Task: estimate the PBEsol result for ZrSiN2O (space group Cc).
Answer: cell volume 306.9 Å³ and number of atoms in the cell 20

Q: What does HSE06 give for Fe7Ga (space group I4/mmm) (remark: doubtful)?
A: The cell volume is 202.2 Å³ and the number of atoms in the cell is 16.

Q: What does HSE06 give for CdMoN2 (space group P6_3/mmc)?
A: The cell volume (8 atoms) is 88.32 Å³.

Task: estimate the MACE-MPA-0 (machine-learned potential) result for Sr3Fe2O5Br2 (space group I4/mmm).
Answer: cell volume (Z = 2) 422.8 Å³

Task: estimate the r2SCAN result for scheelite-type potassium pertechnetate.
Answer: cell volume 403.9 Å³ and number of atoms in the cell 24

Q: What does BEEF-vdW give for Ir2Co (space group C2/m)?
A: The cell volume is 162.9 Å³, the number of formula units Z is 4 and the volume per atom is 13.58 Å³.

Task: estimate the PET-OMAD-S (machine-learned potential) result for Lu3Pt3InSn2 (space group Amm2).
Answer: cell volume 366.5 Å³ and number of atoms in the cell 18

Task: estimate the r2SCAN+D3(BJ) result for TiPt2SSe5 (space group P3m1).
Answer: cell volume (Z = 1) 190.9 Å³

Q: What does r2SCAN give for Nb2Hf2GeSi (space group P4mm)?
A: The cell volume is 107.0 Å³ and the number of formula units Z is 1.

Task: estimate the PET-OMat-S (machine-learned potential) result for W2Ti (space group Fmmm).
Answer: cell volume (12 atoms) 194.5 Å³

Task: estimate the PBE result for Li8SeS3 (space group Pm-3m).
Answer: cell volume 194.0 Å³ and number of formula units Z 1

Task: estimate the SevenNet-0 (machine-learned potential) result for Ge4S2SeTe (space group P4mm).
Answer: cell volume (8 atoms) 191.8 Å³ and volume per atom 23.98 Å³

Task: estimate the r2SCAN result for Ba4PdIn3 (space group Pmm2).
Answer: cell volume 313.0 Å³ and number of atoms in the cell 8

Q: What does PBE give for Pb2Zr2SSe5 (space group Amm2)?
A: The cell volume is 637.1 Å³ and the number of formula units Z is 2.

Q: What does r2SCAN give for MgAu5In4 (space group P1)?
A: The cell volume is 211.7 Å³ and the number of formula units Z is 1.

Task: estimate the r2SCAN result for Os2TiAl (space group P4/mmm).
Answer: cell volume (4 atoms) 56.32 Å³ and volume per atom 14.08 Å³

Task: estimate the r2SCAN+D3(BJ)-ATM result for ScY2AlO6 (space group C2/m).
Answer: cell volume (Z = 2) 224.0 Å³

Q: What does PET-OMat-S (machine-learned potential) give for Ti2Pt2AlP (space group R3m)?
A: The cell volume (hexagonal axes, Z = 3) is 314.5 Å³.

Task: estimate the SOGGA11 result for ZrNiCuAl (space group F-43m).
Answer: cell volume (16 atoms) 245.2 Å³

Task: estimate the r2SCAN+D3(BJ) result for IrTeF (space group P3m1).
Answer: cell volume 55.59 Å³ and number of formula units Z 1

Task: estimate the PBEsol result for rutile chromium dioxide (space group P4_2/mnm).
Answer: cell volume (6 atoms) 55.68 Å³

Q: What does r2SCAN give for CsOs(PO4)2 (space group P-3)?
A: The cell volume (12 atoms) is 188.4 Å³.

Q: What does PBE give for Ga2Al2P3As (space group Cm)?
A: The cell volume is 344.4 Å³ and the number of formula units Z is 2.

Task: estimate the SevenNet-l3i5 (machine-learned potential) result for ZnSnO3 (zinc metastannate) (space group C2/m).
Answer: cell volume 285.7 Å³, number of formula units Z 4 and volume per atom 14.29 Å³